Computed values

compound  symmetry  theory  remark  result
rhombohedral Al(SeO3)Br·6H2O  R3, No. 146  DFT-r2SCAN  -  conventional cell volume (hexagonal axes) 709.2 Å³; number of formula units Z 3
wurtzite CuCl  -  DFT-PBE  -  conventional cell volume 79.90 Å³; number of atoms in the cell 4; volume per atom 19.98 Å³
orthorhombic Ni2Si  -  PBE+D3  -  conventional cell volume (Z = 4) 127.6 Å³
cubic Rh4ZnMgO8  F-43m, No. 216  SevenNet-l3i5 (machine-learned potential)  -  conventional cell volume 647.9 Å³; number of formula units Z 4
Na5AuSb2  R-3m  DFT-r2SCAN  -  conventional cell volume (hexagonal axes, 24 atoms) 655.4 Å³; volume per atom 27.31 Å³
orthorhombic NiPdCoFe  Pmmm, No. 47  EAM (force field)  -  conventional cell volume (Z = 1) 49.25 Å³
hexagonal Mo3InTe3  P63/m, No. 176  DFT-r2SCAN  -  conventional cell volume (14 atoms) 367.2 Å³
CuZrTe2Cl6  P-1  r2SCAN+rVV10  -  conventional cell volume 579.4 Å³; number of formula units Z 2
rhombohedral NiCoSi4  R-3m, No. 166  DFT-r2SCAN  -  conventional cell volume (hexagonal axes) 227.7 Å³; number of atoms in the cell 18
Cd6Te2S3Se  Cm  Stillinger-Weber (force field)  -  conventional cell volume (Z = 2) 675.0 Å³
tetragonal SnCu2Zr2SiP2  P-4m2, No. 115  DFT-r2SCAN  -  conventional cell volume 130.8 Å³; number of atoms in the cell 8; volume per atom 16.35 Å³
orthorhombic ordered Zn0.75Hg0.25Se  Amm2, No. 38  DFT-r2SCAN  -  conventional cell volume (16 atoms) 409.4 Å³
Ca2CoGaO5  Ima2  PBE+U  -  conventional cell volume 446.8 Å³; number of formula units Z 4
orthorhombic NiCsO2  Cmce, No. 64  r2SCAN+U  -  conventional cell volume (32 atoms) 603.5 Å³
monoclinic Ag2NaKTe2  C2/m, No. 12  r2SCAN+rVV10  -  conventional cell volume 703.9 Å³; number of formula units Z 4
triclinic Ag2B2TeSe3  P1, No. 1  DFT-r2SCAN  -  conventional cell volume (16 atoms) 323.9 Å³; volume per atom 20.24 Å³
tetragonal TiBaO2F  P4/mmm, No. 123  DFT-PBE  -  conventional cell volume (Z = 1) 69.05 Å³
hexagonal Zn4Cu2GeSi  P-6m2, No. 187  MACE-MPA-0 (machine-learned potential)  -  conventional cell volume (8 atoms) 121.4 Å³; volume per atom 15.18 Å³
cubic Li2CsSb  Fm-3m, No. 225  DFT-HSE06  -  conventional cell volume (Z = 4) 448.5 Å³
PbGeC2  P-4m2  DFT-PBEsol  -  conventional cell volume (Z = 1) 59.17 Å³
CaPb3  Pm-3m  DFT (LDA)  -  conventional cell volume (4 atoms) 108.9 Å³
hexagonal AgAu3  P63/mmc, No. 194  DFT-r2SCAN  -  conventional cell volume (Z = 2) 140.3 Å³; volume per atom 17.54 Å³
tetragonal Al2PAs  P-4m2, No. 115  PET-OMAD-S+D3(BJ) (machine-learned potential)  -  conventional cell volume 84.24 Å³; number of formula units Z 1
orthorhombic MoB4  Immm, No. 71  DFT-r2SCAN  -  conventional cell volume (10 atoms) 84.90 Å³; volume per atom 8.490 Å³
orthorhombic Ag2RbCl3  Cmcm, No. 63  r2SCAN+rVV10  -  conventional cell volume 667.0 Å³; number of formula units Z 4
trigonal Sn2CuAg  P-3m1, No. 164  DFT-PBEsol  -  conventional cell volume 81.41 Å³; number of formula units Z 1; volume per atom 20.35 Å³
orthorhombic GdBe2B5O11  Pna21, No. 33  DFT-r2SCAN  -  conventional cell volume (Z = 4) 749.4 Å³
triclinic ZrFe2Ag2O5  P-1, No. 2  r2SCAN+U  -  conventional cell volume 980.0 Å³; number of formula units Z 8
Sr2CrReO6  Fm-3m  DFT-PBE  doubtful  conventional cell volume 487.5 Å³; number of formula units Z 4
hexagonal Rh  P63/mmc, No. 194  DFT-HSE06  -  conventional cell volume 54.03 Å³; number of atoms in the cell 4
Na3NiCo3O8  R-3m  r2SCAN+U  -  conventional cell volume (hexagonal axes) 442.4 Å³; number of formula units Z 3
orthorhombic PbAt2  Cmc21, No. 36  BEEF-vdW  -  conventional cell volume 616.6 Å³; number of atoms in the cell 12; volume per atom 51.39 Å³